DFT results

When In4TeS [Amm2] is calculated with HSE12s, the unit cell volume (12 atoms) is 339.9 Å³. When HgMg$_2$S$_3$SeZn [Cm] is calculated with HSEsol, the cell volume V is 366.1 Å³ and the number of formula units Z is 2. We ran MACE-MPA-0+D3(BJ) (machine-learned potential) on BaSrTi$_2$O$_6$ (BST 50/50) [I4mm] and found that its volume of the conventional unit cell (20 atoms) is 250.9 Å³. When CuS$_2$Tb [P2$_1$/c] is calculated with r2SCAN meta-GGA, the volume of the conventional unit cell (16 atoms) is 298.4 Å³ and the volume per atom is 18.65 Å³.